Computed values

MgPt5As (space group P4/mmm) | PBEsol with spin–orbit coupling | resistivity rise at 300 K: 0.35 % per K | resistivity at 77 K: 4.2 μΩ cm | resistivity of 8nm wire along best of three axes at 300 K: 40 μΩ cm | current weighted mean free path at 300 K: 10 nm | Drude lifetime at 300 K: 16 fs | electronic thermal conductivity by Wiedemann Franz at 300 K: 34 W/(m K)